{"formula": "triclinic Ca2P2O7·2H2O", "case": "holes", "xc": "r2SCAN+SOC", "remark": "The holes are so heavy that they may hop rather than move in bands, which the calculation assumes", "600 K Seebeck coefficient when doped to 1e+18 carriers per cubic centimeter [μV/K]": 803, "600 K Seebeck coefficient when doped to 1e+19 carriers per cubic centimeter [μV/K]": 605, "600 K Seebeck coefficient when doped to 1e+20 carriers per cubic centimeter [μV/K]": 406, "600 K Seebeck coefficient when doped to 1e+21 carriers per cubic centimeter [μV/K]": 207}
{"formula": "CsLiSO3·2H2O", "sg": "Cm", "case": "electrons", "xc": "r2SCAN+SOC", "600 K Seebeck coefficient when doped to 1e+18 carriers per cubic centimeter [μV/K]": -687, "600 K Seebeck coefficient when doped to 1e+19 carriers per cubic centimeter [μV/K]": -489, "600 K Seebeck coefficient when doped to 1e+20 carriers per cubic centimeter [μV/K]": -294, "600 K Seebeck coefficient when doped to 1e+21 carriers per cubic centimeter [μV/K]": -118}